1. YbMn2O5 in Pbam: r²SCAN+U unsigned on-site spin magnetic moment (Yb, w/ SOC) 0.83 μB
2. rutile GeO2, +1% axial strain in the [001] direction: HSE computed electronic band gap 3.58 eV; vs lab value: unstrained GeO2 (rutile, P42/mnm): band gap = 4.68 eV
3. monoclinic LaTaO4 in P21/c, monoclinic: LDA (remark: doubtful: it includes the strain energy of another functional's geometry) formation energy -3.63 eV/atom
4. Ce2PmHoN4 (cerium promethium holmium nitride) in P2/m, monoclinic: HSE (remark: 4f moments left out) largest sphere-integrated Ce moment magnitude 0.89 μB
5. CsMg3ZnPAs2 in Pmm2, orthorhombic: GGA-PBEsol orientationally averaged effective hole mass (harmonic average) 0.404 m₀
6. Ca3VO4 in P2/c: PBEsol+DMFT largest long-lived d-shell local moment in the paramagnetic state 2.932 μB, maximum equal-time d-shell moment 3.002 μB
7. La2TeO6 in P212121: r²SCAN (remark: signs depend on the cell's orientation) piezoelectric coefficient e14 0.06 C m⁻², piezoelectric coefficient e25 0.33 C m⁻², piezoelectric coefficient e36 0.07 C m⁻²
8. Ca3Ag4 in R-3: r²SCAN real part ε1 of the complex permittivity for 633 nm light -13, optical dielectric constant (imaginary part, 633 nm) 9.2